compound, space group, case, method, remark, result
LuTaO₄, "I4₁/a, No. 88", O-site Cl, r2SCAN with HSE06 band edges, further charges may be stable, transition level above valence band (+1/0) 4.38 eV; transition level below conduction band (+1/0) 1.63 eV
double perovskite La₂MgGeO₆, -, H in an interstitial position, r2SCAN with HSE06 band edges, -, transition level above valence band (+1/-1) 4.08 eV; transition level below conduction band (+1/-1) 1.92 eV
Ag₂Ga₂TeS₃, "C2, No. 5", "vacant S site, Wyck. 4c, x/a = 0.25, y/b = 0.71, z/c = 0.7", r2SCAN with HSE06 band edges, further charges may be stable, transition level above valence band (+2/0) 0.66 eV; transition level below conduction band (+2/0) 1.26 eV; transition level above valence band (0/-1) 1.48 eV; transition level below conduction band (0/-1) 0.44 eV; transition level above valence band (-1/-2) 1.91 eV; transition level below conduction band (-1/-2) 0.01 eV
alpha-quartz GeO2, P3121, B on Ge's site, PBE0, -, transition level above valence band (0/-1) 2.41 eV
HfO2, Pca21, Mg on Hf's site next to Ti on Hf's site, DFT-HSE06, -, transition level above valence band (-2/-3) 4.21 eV; transition level below conduction band (-2/-3) 1.88 eV
Ba₃Hf₂O₇, "I4/mmm, No. 139", H in an interstitial position, DFT-HSE06, -, transition level above valence band (+1/-1) 3.35 eV; transition level below conduction band (+1/-1) 1.84 eV
Bi₂O₂(TeO₃), "Aem2, No. 39", interstitial Te, r2SCAN+rVV10 with HSE06 band edges, -, transition level above valence band (+4/0) 1.91 eV; transition level below conduction band (+4/0) 1.23 eV
Sr(NO3)2, Pa-3, Li on Sr's site, r2SCAN with HSE06 band edges, further charges may be stable, transition level above valence band (0/-1) 2.44 eV; transition level below conduction band (0/-1) 3.44 eV
Cd3ZnS4, P-43m, F on S's site, r2SCAN with HSE06 band edges, -, transition level above valence band (+1/-1) 2.12 eV; transition level below conduction band (+1/-1) 0.21 eV
TiSnO₄, "I4₁md, No. 109", vacant Sn site, DFT-HSE06, further charges may be stable, transition level above valence band (+1/-4) 1.36 eV; transition level below conduction band (+1/-4) 2.08 eV
NdEr3S6, P21/m, Er on Nd's site, DD-RSH-CAM, 4f levels left out, transition level above valence band (+2/0) 0.37 eV; transition level below conduction band (+2/0) 1.73 eV
Cd₈Te₇Se, "F4̄3m, No. 216", "vacant Te site, 4a site at (0, 0, 0)", DD-RSH-CAM, further charges may be stable, transition level above valence band (+2/0) 1.07 eV; transition level below conduction band (+2/0) 0.71 eV